Ga7P2Bi2Sb3 in R3m / r2SCAN / unit cell volume (hexagonal axes) 1140 Å³ / number of formula units Z 3
Be2Ge5N8 in C2/m / r2SCAN / cell volume V 629.4 Å³ / number of atoms in the cell 60
In2Au3PdNi3 in Cm / HSEsol / cell volume 268.3 Å³ / number of formula units Z 2
ZnBaPF in P4/nmm / PET-MAD-S 1.6+D3(BJ) (machine-learned potential) / conventional cell volume (Z = 2) 159.5 Å³
Mo2Ga3Si in Fdd2 / PBEsol / conventional cell volume 803.4 Å³ / number of formula units Z 8 / volume per atom 16.74 Å³
SnCa2Ba4GeTe8 in C2/m / PBEsol / cell volume V (32 atoms) 1142 Å³ / volume per atom 35.69 Å³
SnRa2Na4As4 in P63cm / r2SCAN+rVV10 / unit cell volume 2066 Å³ / number of formula units Z 6
NbTaZrN3 in Amm2 / PBEsol / unit cell volume (24 atoms) 260.3 Å³
Fe3NiSr4O12 in Im-3m / r2SCAN+U / conventional cell volume 450.8 Å³ / number of formula units Z 2
Cd2SrK2S4 in C2/m / PBEsol / conventional cell volume (Z = 2) 480.7 Å³
InAg in Cmcm / r2SCAN / volume of the unit cell 167.8 Å³ / number of atoms in the cell 8 / volume per atom 20.98 Å³
KIBr2 in P63/mmc / HSE06 / unit cell volume (Z = 2) 400.6 Å³
Zn2Ge2P3Sb in C2 / r2SCAN / cell volume V 348.8 Å³ / number of atoms in the cell 16
AlFeMnV in F-43m / PET-OMat-S (machine-learned potential) / volume of the conventional unit cell 190.8 Å³ / number of atoms in the cell 16 / volume per atom 11.92 Å³
Al2In2N3P in Pmm2 / HSE06 / unit cell volume 118.5 Å³ / number of formula units Z 1 / volume per atom 14.81 Å³
Nb3MgO6 in P6322 / r2SCAN / unit cell volume (Z = 2) 235.6 Å³
GeS2 (germanium disulfide) in Cmc21 / r2SCAN+rVV10 / conventional cell volume (12 atoms) 278.3 Å³ / volume per atom 23.19 Å³
Hf8N5 in P-4m2 / r2SCAN / unit cell volume 185.2 Å³ / number of formula units Z 1
MgZn3S4 in P3m1 / PET-MAD-S 1.6 (machine-learned potential) / unit cell volume 162.9 Å³ / number of formula units Z 1
AuPdTi6 in P4/mmm / r2SCAN / unit cell volume (Z = 1) 132.5 Å³
ScCo3Al2 in P4/mmm / PBEsol / volume of the conventional unit cell (Z = 1) 73.94 Å³
BaRhGeSi2 in I4mm / AM05 / cell volume V 195.4 Å³ / number of formula units Z 2
InSiTe3 in P-31m / rev-vdW-DF2 / volume of the conventional unit cell 311.8 Å³ / number of formula units Z 2
Ta21O25 in Cmmm / r2SCAN / volume of the unit cell (Z = 2) 1269 Å³
Cu2BiLaO4 in P-3m1 / LDA / cell volume (Z = 1) 136.0 Å³ / volume per atom 17.00 Å³
Au3Na3Sb2 in R-3m / MACE-MPA-0 (machine-learned potential) / cell volume (hexagonal axes, 24 atoms) 620.7 Å³
tetragonal calcium disilicide / r2SCAN / conventional cell volume 244.1 Å³ / number of atoms in the cell 12 / volume per atom 20.34 Å³
Al4P3Bi in I-42m / HSE06 / volume of the conventional unit cell (16 atoms) 364.6 Å³ / volume per atom 22.79 Å³
Pt4SrP6 in C2/c / r2SCAN / unit cell volume (44 atoms) 764.7 Å³ / volume per atom 17.38 Å³
Be11C4N2 in C2/m / r2SCAN / unit cell volume (34 atoms) 249.6 Å³
V4LuGd3O16 in C222 / r2SCAN / volume of the unit cell (Z = 2) 647.5 Å³ / volume per atom 13.49 Å³
Li3TbTl4 in Im-3m / r2SCAN / cell volume V (Z = 2) 371.7 Å³